MnZr2Cl6 (P3m1)
functional: r2SCAN+U
net moment: 0.00 μB/formula unit

Sc4Mn5RuSn2 (C2/m)
functional: r2SCAN+rVV10
remark: another spin order may be lower
net magnetisation per formula unit: 17.05 μ_B

LiGa₂Ge₂ (P3m1, trigonal)
functional: r2SCAN
net magnetic moment: 0.00 μB per formula unit

Y₃IrO₇ (Cmcm, orthorhombic)
functional: r2SCAN
net magnetisation per formula unit: 0.00 μ_B

Sn₃S₅ (C2/m, monoclinic)
functional: r2SCAN+rVV10
total magnetic moment: 0.00 μB per formula unit

Pb₄Hf₃TiO₁₂ (Pm, monoclinic)
functional: HSEsol
total spin moment per formula unit: 0.00 μB

FeCo7 (P-6m2)
functional: HSE06
total spin moment: 15.51 μB per formula unit

Gd₃Co₁₁Si₄ (P6/mmm, hexagonal)
functional: PBE+U
remark: another spin order may be lower
magnetic moment: 13.61 μB/formula unit

MgMn₃SSe₃ (P3m1, trigonal)
functional: HSE06
remark: another spin order may be lower
net magnetisation per formula unit: 15.00 μ_B

Fe₂Co₃Ni₃ (P4mm, tetragonal)
functional: PBE
remark: another spin order may be lower
magnetic moment: 11.99 μB/formula unit

Rb₂MgNiBr₆ (P-3m1, trigonal)
functional: r2SCAN+rVV10
magnetic moment per formula unit: 0.00 μB

ScInS₃ (Cmc2₁, orthorhombic)
functional: HSE06+D3
net magnetic moment: 0.00 μB per formula unit

Be2SiON2 (I-4m2)
functional: r2SCAN
total magnetic moment per formula unit: 0.00 μB

RuCoPtNi (P4mm, tetragonal)
functional: PBE
remark: doubtful
magnetic moment: 0.00 μB/formula unit

BaZrP2 (Pnma)
functional: r2SCAN
total magnetic moment per formula unit: 0.00 μB

KMn2F7 (Cmmm)
functional: MGGAC
remark: another spin order may be lower
magnetic moment: 8.0 μB/formula unit

Ba₂Mn₃As₂O₂ (I4/mmm, tetragonal)
functional: PBE
remark: not the ground state
total magnetic moment per formula unit: 6.92 μB

Ba₂PbSnO₆ (Fm-3m, cubic)
functional: r2SCAN
net moment: 0.00 μB/formula unit

Zr₂TaNb (Immm, orthorhombic)
functional: r2SCAN+rVV10
net moment: 0.00 μB/formula unit

SrPd₅As₃ (Cmcm, orthorhombic)
functional: r2SCAN
total spin moment per formula unit: 0.00 μB

Sc₂InS (P6₃/mmc, hexagonal)
functional: r2SCAN+rVV10
magnetic moment per formula unit: 0.00 μB

beta-FeSi₂
functional: r2SCAN
total magnetic moment: 0.00 μB per formula unit

tetragonal spinel ZnMn₂O₄
functional: r2SCAN0
remark: in its own antiferromagnetic order
net magnetic moment: 0.00 μB/formula unit

Ti4V7ReO28 (R3)
functional: r2SCAN
net moment per formula unit: 0.00 μB

RbK₂TbV₂O₈ (P-3m1, trigonal)
functional: r2SCAN+rVV10
remark: 4f moments left out
net magnetic moment: 0.00 μB/formula unit

weberite-type Ho₃TaO₇
functional: r2SCAN
remark: 4f moments left out
magnetic moment per formula unit: 0.00 μB

Mg₆PdAl₂ (P-62m, hexagonal)
functional: PBE
magnetic moment: 0.00 μB per formula unit

kesterite Cu₂ZnSiS₄
functional: HSE06
net moment per formula unit: 0.00 μB

mullite-type Bi₂Fe₄O₉
functional: revTPSS
remark: in its own antiferromagnetic order
magnetic moment: 0.00 μB/formula unit

CsLiS (P4/nmm, tetragonal)
functional: r2SCAN
magnetic moment: 0.00 μB per formula unit

Sc₁₆Cu₃₂Ga₁₅N (Im-3m, cubic)
functional: PBEsol
total spin moment per formula unit: 0.00 μB

B2 CoTi (Pm-3m)
functional: r2SCAN
net magnetic moment: 0.86 μB/formula unit